Simulation summary

With r²SCAN, we obtain for ErHg2 (P6/mmm) a net moment without 4f moments of 0.20 μB per formula unit, a magnetisation without 4f moments of 0.033 T and a spin polarisation at Fermi level percent without 4f moments of 19.

Calculations on PrMgSn (Pnma) with r²SCAN yield a net moment without 4f moments of 0.67 μB per formula unit, a magnetisation without 4f moments of 0.095 T and a spin polarisation at Fermi level percent without 4f moments of -26.

Calculations on NdTbBr5 (P21/m) with r2SCAN+rVV10 yield a net moment without 4f moments of 0.00 μB per formula unit.

Calculations on Dy2CuGe4O12 (P-1) with r2SCAN+U yield a net moment without 4f moments of 1 μB per formula unit and a magnetisation without 4f moments of 0.047 T.